Computed values

DFT (r2SCAN) gives LuReB4 (space group Cmmm) a bulk modulus B of 246 GPa.
DFT-PBEsol predicts that ordered Cd₀.₅Zn₀.₅O (space group P4̄m2) has a bulk modulus B of 123 GPa.
DFT (r2SCAN) gives ordered Zr₀.₅Ti₀.₅Co (space group Fm3̄m) a bulk modulus B of 144 GPa.
DFT-PBEsol gives ordered Mg₀.₅Zn₀.₅O (space group R3m) (ε_biax = -0.75% in the (0001) plane) a bulk modulus B of 138 GPa.